r2SCAN predicts that Al8BC5 (R-3m) has an E_above_hull of 59 meV atom⁻¹, an atomization energy per atom of 5.37 eV atom⁻¹, a D(E<sub>F</sub>) of 0.22 per eV per atom, a bare Sommerfeld coefficient of 7.4 mJ/(mol K²) and a calculated density of 2.88 g/cm3.
r2SCAN gives NbRuRhCu (Pmmm) an E_above_hull of 57 meV atom⁻¹, an atomization energy per atom of 5.78 eV atom⁻¹, a D(E<sub>F</sub>) of 0.65 per eV per atom, a bare Sommerfeld coefficient of 6.12 mJ/(mol K²) and a calculated density of 10.67 g/cm3.